DFT results

* TlPbUBr₆ (#163): r2SCAN+U modulus of the U atomic spin moment with SO coupling 2.68 μB, spin contribution to the total magnetic moment with SOC 2.90 μB per formula unit
* corkite (PbFe₃(PO₄)(SO₄)(OH)₆): r2SCAN+U modulus of the Fe atomic spin moment with SO coupling 4.00 μB